First-principles data

Q: What does HSE06 give for MgO$_6$Zn$_5$ (space group Pmn2$_1$, No. 31)?
A: The unit cell volume (24 atoms) is 299.3 Å³ and the volume per atom is 12.47 Å³.

Task: estimate the LDA result for GaMgPd$_4$Y$_6$ (space group I4/mmm, No. 139).
Answer: volume of the conventional unit cell (24 atoms) 505.0 Å³ and volume per atom 21.04 Å³

Q: What does PBEsol give for AsPbTi$_2$Zr$_2$ (space group I4mm, No. 107)?
A: The cell volume V is 228.9 Å³, the number of atoms in the cell is 12 and the volume per atom is 19.07 Å³.

Task: estimate the rev-vdW-DF2 result for BrCl$_2$Lu (space group C2/m, No. 12).
Answer: unit cell volume (16 atoms) 477.5 Å³

Q: What does r2SCAN give for GaNi$_6$Tc (space group P4/mmm, No. 123)?
A: The unit cell volume (8 atoms) is 89.92 Å³.

Task: estimate the r2SCAN+rVV10 result for Ba$_2$OSe (space group P4/nmm, No. 129).
Answer: volume of the unit cell 232.6 Å³ and number of atoms in the cell 8

Task: estimate the PBEsol result for NbSbV$_2$ (space group Ama2, No. 40).
Answer: unit cell volume 251.5 Å³, number of formula units Z 4 and volume per atom 15.72 Å³

Task: estimate the LDA result for Pb$_2$SeTe$_2$Zn (space group I-4m2, No. 119).
Answer: conventional cell volume (Z = 2) 424.3 Å³ and volume per atom 35.36 Å³

Q: What does r2SCAN+U+rVV10 give for AsO$_3$Ti (space group P-1, No. 2)?
A: The unit cell volume is 136.6 Å³ and the number of formula units Z is 2.

Task: estimate the r2SCAN result for CoSi$_2$Sn$_2$ (space group P-3m1, No. 164).
Answer: volume of the conventional unit cell (Z = 1) 112.2 Å³ and volume per atom 22.45 Å³

Task: estimate the LDA result for Al$_4$As$_3$In$_2$P$_3$ (space group P3m1, No. 156).
Answer: unit-cell volume 275.9 Å³ and number of formula units Z 1

Q: What does MACE-MPA-0 (machine-learned potential) give for NbAuAl (space group Cmcm)?
A: The volume of the conventional unit cell (12 atoms) is 201.5 Å³ and the volume per atom is 16.79 Å³.